We ran MACE-MPA-0 (machine-learned potential) on Sn2Ge5Si [P3m1] and found that its volume of the unit cell is 206.5 Å³ and its number of formula units Z is 1.
When Cd2SnS3 [I4/mmm] is calculated with PET-OMAD-S (machine-learned potential), the volume of the unit cell is 251.0 Å³, the number of formula units Z is 2 and the volume per atom is 20.91 Å³.
We ran PBEsol on Zr3Si2C2 [P-3m1] and found that its volume of the unit cell is 108.4 Å³ and its number of atoms in the cell is 7.
We ran PBEsol on SnPb3C2 [P-3m1] and found that its volume of the unit cell is 289.3 Å³, its number of formula units Z is 2 and its volume per atom is 24.11 Å³.
We ran PET-OMat-S+D3(BJ) (machine-learned potential) on AlInCu2Te4 [I-4] and found that its volume of the unit cell is 452.1 Å³ and its number of formula units Z is 2.
We ran r2SCAN on vasilite (Pd16S7) and found that its volume of the unit cell is 734.2 Å³, its number of atoms in the cell is 46 and its volume per atom is 15.96 Å³.
We ran HISS on La2Br4ICl [Amm2] and found that its volume of the unit cell is 567.2 Å³, its number of formula units Z is 2 and its volume per atom is 35.45 Å³.
When Ca2AgSi3 [Fmmm] is calculated with r2SCAN, the volume of the unit cell is 1031 Å³ and the number of formula units Z is 8.
We ran r2SCAN on BiPd7As2 [I4/mmm] and found that its volume of the unit cell (Z = 2) is 340.2 Å³.
When zinc-blende GaAs [F-43m] is calculated with RPBE, the volume of the unit cell (8 atoms) is 195.9 Å³.
We ran r2SCAN on HfCs2Te3 [Cmcm] and found that its volume of the unit cell (24 atoms) is 1093 Å³.
We ran PBEsol on Al5NiPt2CuCo [Amm2] and found that its volume of the unit cell (20 atoms) is 259.7 Å³ and its volume per atom is 12.99 Å³.
When BaPd2Al [Pmmn] is calculated with r2SCAN, the volume of the unit cell is 191.3 Å³ and the number of formula units Z is 2.
When SnPbSeTe [Pmm2] is calculated with r2SCAN, the volume of the unit cell is 250.9 Å³ and the number of formula units Z is 2.
When BiAuCs2Br6 [P4/mmm] is calculated with WC, the volume of the unit cell (Z = 1) is 362.9 Å³.
When PdTiS2 [R-3m] is calculated with PET-OMat-S (machine-learned potential), the volume of the unit cell (hexagonal axes, Z = 3) is 219.3 Å³.
We ran PBEsol on HfZrPt16 [C2/m] and found that its volume of the unit cell is 555.0 Å³, its number of formula units Z is 2 and its volume per atom is 15.42 Å³.
We ran r2SCAN on RhCoAs2S2 [P21] and found that its volume of the unit cell is 184.2 Å³ and its number of atoms in the cell is 12.
When Mo2HfC2Si [P3m1] is calculated with MACE-MPA-0 (machine-learned potential), the volume of the unit cell is 77.27 Å³ and the number of atoms in the cell is 6.
We ran r2SCAN on TiNdNaO4 [P4/nmm] and found that its volume of the unit cell is 180.2 Å³ and its number of atoms in the cell is 14.
We ran PBE on orthorhombic perovskite LuNdO3 and found that its volume of the unit cell (20 atoms) is 291.2 Å³.
When W2N3 [Cm] is calculated with r²SCAN+rVV10, the volume of the unit cell is 215.8 Å³, the number of formula units Z is 4 and the volume per atom is 10.79 Å³.
We ran HSE12+SOC on anti-Ruddlesden-Popper Bi2Ba4O and found that its volume of the unit cell is 520.9 Å³ and its number of atoms in the cell is 14.
We ran SCAN+rVV10 on At2BrCl5 [Cm] and found that its volume of the unit cell (16 atoms) is 501.4 Å³.
We ran HSE06+D3 on Be2Li2Se3 [R-3m] and found that its volume of the unit cell (hexagonal axes) is 364.6 Å³ and its number of formula units Z is 3.
When Cs4P2S5 [Cm] is calculated with PET-OMat-S (machine-learned potential), the volume of the unit cell is 844.2 Å³, the number of formula units Z is 2 and the volume per atom is 38.37 Å³.
We ran r²SCAN+rVV10 on Mo16Ta18RaAs4 [P4/mmm] and found that its volume of the unit cell (Z = 1) is 695.8 Å³.
We ran r2SCAN on GaIr2TiCa [I-4m2] and found that its volume of the unit cell (Z = 2) is 186.0 Å³.
When TiPt4S3Se7 [P3m1] is calculated with GFN1-xTB (tight binding) (remark: doubtful: it relaxed to a cell whose proportions differ from the given one's by over 8%), the volume of the unit cell (15 atoms) is 263.7 Å³.
We ran PBEsol on AlRbCs2F6 [Fm-3m] and found that its volume of the unit cell is 729.1 Å³ and its number of formula units Z is 4.
When NiBa3Sb2O9 [P63mc] is calculated with r²SCAN+D3, the volume of the unit cell is 413.1 Å³ and the number of atoms in the cell is 30.
We ran LDA on NbHfB2 [Amm2] and found that its volume of the unit cell is 93.28 Å³, its number of atoms in the cell is 8 and its volume per atom is 11.66 Å³.